r²SCAN+rVV10 run on GaSb4Te7 (#164) finished: volume of the unit cell = 376.1 Å³, number of atoms in the cell = 12, volume per atom = 31.34 Å³
DFT-r2SCAN run on vanadium gold nitride (V2Au3N) (#164) finished: volume of the unit cell (6 atoms) = 84.90 Å³
MS-PBEl run on As2NbSi2Zr (#99) finished: volume of the unit cell (Z = 1) = 101.8 Å³, volume per atom = 16.97 Å³
r²SCANh run on thallium bismuth oxide (TlBiO3) (#161) finished: volume of the unit cell (hexagonal axes, 30 atoms) = 464.1 Å³, volume per atom = 15.47 Å³
DFT-r2SCAN run on samarium platinum oxide (Sm2Pt2O7) (#227) finished: volume of the unit cell = 1105 Å³, number of atoms in the cell = 88
DFT (LDA) run on manganese nickel germanide (MnNiGe) (#194) finished: volume of the unit cell = 69.02 Å³, number of atoms in the cell = 6
HISS run on LaYAl2 intermetallic (#123) finished: volume of the unit cell = 101.4 Å³, number of formula units Z = 1
DFT-r2SCAN run on CaFe5As3 (P21/m) finished: volume of the unit cell = 272.7 Å³, number of formula units Z = 2